Computed values

Compound, Symmetry, System, Theory, Fractional antisite occupancy at 1000 K from a cluster expansion fitted to a machine-learning interatomic potential and scaled to DFT [%], "Ordering energy from an MLIP-based cluster expansion, scaled to DFT [meV/atom]"
AlPtHfLi, "F-43m, no. 216", pair: Al Hf, "PET-MAD scaled to r2SCAN, in a cluster expansion on structures that the potential relaxed and DFT didn't", 0.0, 196